{"formula": "trigonal Ga3Ca3SbSi2O14", "sg": "P321, No. 150", "xc": "r2SCAN meta-GGA", "shortest Si–O distance [Å]": 1.60, "shortest Ga–O distance [Å]": 1.83, "shortest Sb–O distance [Å]": 1.98, "shortest Ca–O distance [Å]": 2.37}
{"formula": "beta-NaFeO2-type lithium iron dioxide", "case": "T = 300 K", "xc": "r2SCAN+U", "frequency at 50% cumulative lattice thermal conductivity [cm^-1]": 76, "frequency at 90% cumulative lattice thermal conductivity [cm^-1]": 176}
{"formula": "Cd2GeSiAs4", "sg": "I-4", "xc": "WC", "remark": "doubtful: it includes the strain energy of another functional's geometry", "formation energy from the elements [eV per atom]": -0.07}
{"formula": "NbP(101) on As2Se3(010)", "xc": "r2SCAN+rVV10", "d_min (film–substrate) [Å]": 2.36, "interfacial dipole energy [eV]": -0.28}
{"formula": "hexagonal yttrium indate", "sg": "P63cm, No. 185", "case": "H_{i} center, defect formation energy minimized over growth conditions", "xc": "r2SCAN with HSE06 band edges", "defect formation energy at mid-gap [eV]": 0.05}
{"formula": "tetragonal ScHfZn intermetallic", "sg": "I4mm, No. 107", "xc": "r2SCAN meta-GGA", "electronic density of states at the Fermi level N(EF) [per eV per atom]": 0.84}
{"formula": "Ca2Cu17", "sg": "R-3m", "xc": "r2SCAN meta-GGA", "3d orbital population per Cu atom (occupied states)": 9.8, "mean energy of the filled copper 3d states measured from the Fermi level [eV]": -3.07}
{"formula": "orthorhombic copper tin oxide Cu2SnO3", "sg": "Imm2, No. 44", "xc": "r2SCAN meta-GGA", "abs. cross section per particle volume (small sphere in water, 400–700 nm) [μm²/μm³]": 20, "abs. cross section per particle volume (small sphere in water, 700–1350 nm) [μm²/μm³]": 11}